Computed values

Q: What does r2SCAN+rVV10 give for amorphous H39Si22N21C18 at 2.007 g/cm³ (remark: a learned potential made the glass)?
A: The phonon entropy at 300 K is 1.082 k_B per atom and the vibrational zero-point energy is 183 meV per atom.

Q: What does r2SCAN give for Pd2AgSn8 (space group C2/m)?
A: The energy above the ground-state hull is 136 meV per atom, the cohesive energy per atom is 3.43 eV per atom, the density of states at the Fermi energy is 0.41 per eV per atom, the Sommerfeld parameter γ from the bare DOS at E_F is 10.8 mJ/(mol K²), the ρ is 7.86 g/cm3 and the E_form (SOC) is -0.044 eV per atom.